Computed values

Calculations on tetragonal Sr4Ir4AlGaSi2 in I4mm with r²SCAN-L yield a unit cell volume of 562.0 Å³ and a number of atoms in the cell of 24. Calculations on NaMn2F5 in P-1 with r2SCAN yield a unit cell volume of 206.1 Å³, a number of formula units Z of 2 and a volume per atom of 12.88 Å³. With r2SCAN, we obtain for Mg2LaTaO6 in R-3 a unit cell volume (hexagonal axes) of 385.2 Å³ and a number of formula units Z of 3. Calculations on triclinic lutetium silver vanadium oxide LuAgV4O12 in P-1 with MACE-MPA-0 (machine-learned potential) yield a unit cell volume (Z = 1) of 284.5 Å³. With LDA, we obtain for MgZn2STeSe in C2 a unit cell volume (24 atoms) of 577.8 Å³ and a volume per atom of 24.07 Å³. Calculations on triclinic TaGaOBr2Cl2 in P1 with rev-vdW-DF2 yield a unit cell volume of 346.0 Å³ and a number of atoms in the cell of 14. With SevenNet-l3i5 (machine-learned potential), we obtain for orthorhombic LaCe3Co2Ni2N2 in Fmmm a unit cell volume (40 atoms) of 712.2 Å³ and a volume per atom of 17.81 Å³. With r2SCAN, we obtain for tetragonal silver thallium telluride AgTlTe in P4/nmm a unit cell volume (Z = 2) of 178.3 Å³. Calculations on rhombohedral magnesium hafnium nitride MgHfN2 in R-3m with SCAN yield a unit cell volume (hexagonal axes, 12 atoms) of 132.2 Å³. With r²SCAN+rVV10, we obtain for tetragonal indium telluride InTe2 in I4/mcm a unit cell volume of 370.7 Å³, a number of atoms in the cell of 12 and a volume per atom of 30.89 Å³. With r2SCAN, we obtain for trigonal hafnium zirconium tin selenide HfZrSnSe6 in P3m1 a unit cell volume of 226.0 Å³ and a number of atoms in the cell of 9. Calculations on Pb4PSbBr2 in P2/m with r2SCAN yield a unit cell volume of 255.1 Å³, a number of formula units Z of 1 and a volume per atom of 31.89 Å³. Calculations on Sr2HfZrS6 in I4/m with MACE-MPA-0 (machine-learned potential) yield a unit cell volume of 480.7 Å³ and a number of formula units Z of 2. With MACE-MPA-0 (machine-learned potential), we obtain for hexagonal intermetallic BaHgBi in P6_3/mmc a unit cell volume (Z = 2) of 222.6 Å³. With r2SCAN, we obtain for half-Heusler HfPtGe in F-43m a unit cell volume of 230.3 Å³ and a number of atoms in the cell of 12. Calculations on orthorhombic SnSiO4 in Cmmm with PBEsol yield a unit cell volume of 119.5 Å³ and a number of formula units Z of 2.